SevenNet-0+D3(BJ) (machine-learned potential) gives M-YTaO4 [C2/c] an energy relative to the P21 phase of -80.46 meV/atom.